Within DFT (r2SCAN), a (100) slab of Nb₄Pt [No. 12] (13.2-Å-thick slab) is found to have a DOS near EF (about ±0.2 eV) of 1.017 states/eV per atom.
Within TM, Y₂Al₂Se [No. 166] is found to have a DOS near EF (about ±0.2 eV) of 0.331 states/eV per atom.
AgInSn [No. 12] (ε = +2% along [001], all other strain components zero) was studied in DFT (LDA), where its DOS near EF (about ±0.2 eV) equals 0.473 states/eV per atom.
Within DFT (r2SCAN), the (0001) surface of MnNi3 [P63/mmc] (8.1 Å film) is found to have a DOS near EF (about ±0.2 eV) of 0.656 states/eV per atom, a spin polarisation near the Fermi level of -48.16 % and a largest local spin magnetic moment μ_spin of 3.918 Bohr magnetons.
A (010) slab of FeCo₃Pt [No. 11] (7.2-Å-thick slab) was studied in DFT-PBEsol, where its DOS near EF (about ±0.2 eV) equals 1.046 states/eV per atom, its spin polarisation near the Fermi level equals -71.11 % and its largest local spin magnetic moment μ_spin equals 2.953 Bohr magnetons.
Within DFT (r2SCAN), CrRhGa [No. 156] is found to have a DOS near EF (about ±0.2 eV) of 0.605 states/eV per atom, a spin polarisation near the Fermi level of 61.88 %, an arithmetic mean of the Voigt and Reuss shear moduli of 65.18 GPa, a polycrystalline Young's modulus (Hill) of 172.2 GPa, a C11 of 276.0 GPa and a C12 of 137.5 GPa.
A (11-20) film of ZrAuGa (about 9 Å thick, with Ag for the outermost Au) was studied in HSEsol, where its DOS near EF (about ±0.2 eV) equals 0.629 states/eV per atom.
Within OFR2, a (001) slab of RhPt [No. 129] (7.7-Å-thick slab) is found to have a DOS near EF (about ±0.2 eV) of 1.245 states/eV per atom.
Mg₂Be₂ZnTe₅ [No. 160] (at 0.5 GPa) was studied in hybrid DFT (HSE06), where its DOS near EF (about ±0.2 eV) equals 0.144 states/eV per atom.
Sc₃NiAu₂ [No. 123] (with the lattice vectors of Sc₃NiZn₂) was studied in MS0, where its DOS near EF (about ±0.2 eV) equals 0.609 states/eV per atom.
Cu₂ZrP₂ [No. 164] (with the lattice vectors of Cu₂ZrAs₂) was studied in WC, where its DOS near EF (about ±0.2 eV) equals 0.158 states/eV per atom.
Hf₂PtH₂ [No. 139] was studied in DFT (LDA), where its DOS near EF (about ±0.2 eV) equals 0.621 states/eV per atom.
B2 MoW [Pm-3m] was studied in DFT (r2SCAN), where its DOS near EF (about ±0.2 eV) equals 0.468 states/eV per atom and its average electron speed at the Fermi level equals 6.597 10⁵ m/s.
Within BLYP, a (110) slab of WRu₂Zn [No. 225] (6.4-Å-thick slab) (remark: doubtful) is found to have a DOS near EF (about ±0.2 eV) of 0.917 states/eV per atom.
Within hybrid DFT (HSE06), Heusler LuPd₂Sn is found to have a DOS near EF (about ±0.2 eV) of 0.344 states/eV per atom and an average electron speed at the Fermi level of 7.343 10⁵ m/s.
Within WC, η-AuSn₄ [No. 68] is found to have a DOS near EF (about ±0.2 eV) of 0.451 states/eV per atom.
ordered Zr₀.₅Ti₀.₅Se₁.₅Te₀.₅ [No. 8] was studied in DFT (LDA), where its DOS near EF (about ±0.2 eV) equals 0.235 states/eV per atom.
Within AM05, Au6SnBi [Pmm2] is found to have a DOS near EF (about ±0.2 eV) of 0.324 states/eV per atom.
Within hybrid DFT (HSE06), Fe7Ga [Fm-3m] is found to have a DOS near EF (about ±0.2 eV) of 0.403 states/eV per atom, a spin polarisation near the Fermi level of -56.81 % and a largest local spin magnetic moment μ_spin of 3.120 Bohr magnetons.
Hf₄CuAl [No. 123] (with the lattice vectors of Ti₄CuAl) was studied in DFT-PBEsol, where its DOS near EF (about ±0.2 eV) equals 0.594 states/eV per atom.